Simulation summary

Within HSE06 hybrid DFT, a H dopant on an O site (H_O) in amorphous silicon-oxygen (33.3 at.% Si and 66.7 at.% O) (mean over sites, Fermi level at the valence band's top, against H2 molecules and O2 molecules) (remark: this method failed its lab check; a learned potential made the glass; HSE06 spreads holes too much in silica) is found to have a formation energy (charge +1) of 1.73 eV, a formation energy (charge 0) of 6.34 eV and a formation energy (charge -1) of 11.69 eV. suolunite (Ca₂Si₂O₅(OH)₂·H₂O) was studied in r2SCAN meta-GGA, where its mean on site force constant (Ca) equals 127 N/m, its mean on site force constant (H) equals 219 N/m, its mean on site force constant (Si) equals 768 N/m and its mean on site force constant (O) equals 358 N/m. Within r2SCAN+rVV10, a neutral missing Sn atom (v_Sn) in rhombohedral Sn₄As₃ [R3̄m, #166] (site 6c at 0 0 0.29, Sn-rich) is found to have a unrelaxed formation energy of 0.94 eV. Within r2SCAN meta-GGA, cubic EuFrF₃ [Pm3̄m, #221] is found to have an interband onset of 2.07 eV, a sunlight absorbed by an opaque piece of 93 %, a daylight through a 10 nm film of 86 % and a mean interband ε2 from 800 to 2500 nm of 0.07.